Calculated properties

Calculations on monoclinic CrK2S3 (C2/c, monoclinic) with r²SCAN+rVV10 yield a magnetization M of 0.33 μB per atom.
With r²SCAN, we obtain for orthorhombic RuNi4V (Cmcm, orthorhombic) a magnetization M of 0.00 μB per atom.